Q: What does r2SCAN+rVV10 give for Pnma IrSi(101) on P-4m2 AlInAs2(001) [zincblende (100)] (remark: this method failed a lab check: work of separation)?
A: The work of separation is 1.32 J/m².

Q: What does r²SCAN give for Nb4InB6S2 in P-6m2, No. 187?
A: The shear modulus is 58 GPa and the Young's modulus is 153 GPa.

Task: estimate the r²SCAN result for Zr on the Sc site in SrScSb in I4/mmm, No. 139 (substituted fraction x = 1/10) (remark: doubtful: the cells may be in different spin or electronic states, so their differences needn't come from the stated change).
Answer: substitution energy 0.4 eV

Q: What does r2SCAN+U give for VO(OH) in Pc?
A: The magnetic moment is 0.0 μB/atom.

Q: What does PBEsol give for Sr2Sc in R-3m, No. 166?
A: The density of states within about 0.2 eV of the Fermi level is 2.186 states/eV per atom, the mean Fermi velocity is 1.366 10⁵ m/s, the shear modulus (Hill average) is 7.58 GPa, the Young's modulus (Hill average) is 19.97 GPa, the elastic constant C11 is 27.12 GPa and the elastic constant C12 is 17.42 GPa.

Task: estimate the r²SCAN result for HfZr2Ni4Sb4 in I-42m, No. 121.
Answer: theoretical least direct gap 1.12 eV

Q: What does r2SCAN+rVV10 give for amorphous 61.7SiO2–13B2O3–10.5La2O3–14.8SrO (mol%) (remark: a learned potential made the glass)?
A: The longitudinal speed of sound is 4.78 km/s and the transverse speed of sound is 2.68 km/s.

Task: estimate the HSE06 result for a Sn vacancy defect in rutile SnO2.
Answer: transition level above valence band (+1/0) 1.16 eV, transition level below conduction band (+1/0) 1.68 eV, transition level above valence band (0/-3) 2.23 eV, transition level below conduction band (0/-3) 0.61 eV, transition level above valence band (-3/-4) 2.47 eV and transition level below conduction band (-3/-4) 0.37 eV